First-principles data

compound, space group, theory, result
DyAgSn, P63mc, r2SCAN meta-GGA, cell volume V 141.6 Å³; number of formula units Z 2
BaNiIn, P63/mmc, r2SCAN+rVV10, cell volume V 169.1 Å³; number of atoms in the cell 6; volume per atom 28.18 Å³
Zn3In, I4/mmm, HSEsol+SOC, cell volume V 273.1 Å³; number of atoms in the cell 16
PbZn5S6, P3m1, PET-OMat-S (machine-learned potential), cell volume V (Z = 1) 266.2 Å³
Hf3B4, Immm, HSE06 hybrid DFT, cell volume V 162.6 Å³; number of formula units Z 2
Ba2PtHg, Fm-3m, r2SCAN meta-GGA, cell volume V (16 atoms) 502.1 Å³
In3Al2NP4, R3m, PET-OMAD-S (machine-learned potential), "cell volume V (hexagonal axes, 30 atoms) 635.2 Å³"
β-cristobalite silicon dioxide, I-42d, PET-MAD-S 1.6 (machine-learned potential), cell volume V (12 atoms) 179.7 Å³; volume per atom 14.98 Å³